AlTaO4 (aluminium tantalate) in Pbcn, no. 60, F(O) center, defect on 8d at 0.23, 0.19, 0.08, under the growth conditions where it forms most easily | r2SCAN with HSE06 band edges (remark: further charges may be stable) | formation energy with Fermi level in mid gap: -1.05 eV
PtS2 (platinum(IV) sulfide) in R-3m, no. 166, Vac(Pt) center, under the most favorable growth conditions for the defect | r2SCAN+rVV10 with HSE06 band edges | formation energy with Fermi level in mid gap: 2.87 eV
Rb2Li14Pb3O14 in Immm, Rb vacancy, in the growth that favours it most | r2SCAN with HSE06 band edges (remark: further charges may be stable) | formation energy with Fermi level in mid gap: 0.80 eV
t-zirconium oxide, Co(i) center, under the most favorable growth conditions for the defect | r2SCAN with HSE06 band edges (remark: further charges may be stable) | formation energy with Fermi level in mid gap: 2.14 eV
half-Heusler BiNiDy, Sn(Bi) center, under the most favorable growth conditions for the defect | r2SCAN with HSE06 band edges (remark: Its formation energy is below zero at every Fermi level, so either the crystal takes up this defect in bulk, or a competing phase that would limit it isn't listed) | formation energy with Fermi level in mid gap: -0.27 eV
C in Fd-3m, interstitial H, in the growth that favours it most | r2SCAN with HSE06 band edges | formation energy with Fermi level in mid gap: 5.66 eV
CaBa2C6O6N6 in R-3, no. 148, Si(N) center, atomic chemical potentials pinned by the products of host decomposition | r2SCAN with HSE06 band edges | formation energy with Fermi level in mid gap: 8.86 eV
Zn2Sn2AsP3 in C2, Sb on Sn's site, in the growth that favours it most | r2SCAN with HSE06 band edges | formation energy with Fermi level in mid gap: 1.02 eV
Sn2O3 (ditin trioxide) in R-3, no. 148, C(O) center, under the most favorable growth conditions for the defect | r2SCAN+rVV10 with HSE06 band edges | formation energy with Fermi level in mid gap: 3.76 eV
AgLa3SiS7 in P63, no. 173, Vac(Ag) center, under the most favorable growth conditions for the defect | r2SCAN with HSE06 band edges | formation energy with Fermi level in mid gap: -0.03 eV
Y3AlO6 (yttrium aluminum oxide) in Cmc21, no. 36, Al(Y) center, 8b position, fractional coordinates 0.19, 0.39, 0.04, optimal growth conditions for forming the defect | r2SCAN with HSE06 band edges (remark: further charges may be stable) | formation energy with Fermi level in mid gap: 1.61 eV
As2Se3 in P-1, Se on As's site, site 2i at 0.39 0.69 0.67, in the growth that favours it most | r2SCAN+rVV10 with HSE06 band edges | formation energy with Fermi level in mid gap: 1.00 eV
luzonite-type In0.25Ga0.75As, As(i) center, under the most favorable growth conditions for the defect | r2SCAN+rVV10 with HSE06 band edges | formation energy with Fermi level in mid gap: 2.68 eV
Sc2Te3 (scandium sesquitelluride) in Fddd, no. 70, H(i) center, under the most favorable growth conditions for the defect | r2SCAN+rVV10 with HSE06 band edges | formation energy with Fermi level in mid gap: 1.77 eV
MgZn7O8 in P3m1, Zn on Mg's site, in the growth that favours it most | r2SCAN with HSE06 band edges | formation energy with Fermi level in mid gap: -0.10 eV
RbBSe3 in P21/c, no. 14, I(Se) center, 4e position (0.04, 0.69, 0.86), grown under conditions most conducive to this defect | r2SCAN+rVV10 with HSE06 band edges | formation energy with Fermi level in mid gap: 1.78 eV
Al2TeSe2 in I41md, no. 109, Vac(Al) center, under the most favorable growth conditions for the defect | r2SCAN+rVV10 with HSE06 band edges | formation energy with Fermi level in mid gap: 1.57 eV
Al2Ge2O7 in C2/c, Al vacancy, in the growth that favours it most | r2SCAN with HSE06 band edges (remark: further charges may be stable) | formation energy with Fermi level in mid gap: 5.34 eV
paralstonite Ba0.5Ca0.5CO3, La(Ca) center, under the most favorable growth conditions for the defect | r2SCAN with HSE06 band edges | formation energy with Fermi level in mid gap: 0.30 eV
Ga2GeSe in I-42d, no. 122, Fe(Ga) center, under the most favorable growth conditions for the defect | r2SCAN with HSE06 band edges (remark: further charges may be stable) | formation energy with Fermi level in mid gap: 1.92 eV
RbMoO3(IO3) in Pna21, interstitial O, in equilibrium with the phases into which the crystal would decompose | r2SCAN with HSE06 band edges | formation energy with Fermi level in mid gap: 1.58 eV
ordered Mg0.5Zn0.5Te in I-42d, no. 122, Zn(Te) center, under the most favorable growth conditions for the defect | r2SCAN+rVV10 with HSE06 band edges | formation energy with Fermi level in mid gap: 2.90 eV
C10H8CdN6S2 in Cmce, C vacancy, site 16g at 0.17 0.17 0.15, in equilibrium with the phases into which the crystal would decompose | r2SCAN+rVV10 with HSE06 band edges (remark: further charges may be stable; Its formation energy is below zero at every Fermi level, so either the crystal takes up this defect in bulk, or a competing phase that would limit it isn't listed) | formation energy with Fermi level in mid gap: -0.33 eV
wurtzite GaN in P63mc, interstitial W, in the growth that favours it most | r2SCAN with HSE06 band edges (remark: further charges may be stable) | formation energy with Fermi level in mid gap: 8.78 eV